r2SCAN+rVV10 shifted to the HSE06 gap predicts that CsLaTeS (R3m) has a RI (long-wavelength limit) of 2.31, an ε_inf of 5.33, a refractive index at a wavelength of 589 nm of 2.51, a birefringence Δn at long wavelengths of 0.089, a birefringence (λ = 589 nm) of 0.160 and a direct absorption edge (α = 1 μm⁻¹) of 2.78 eV.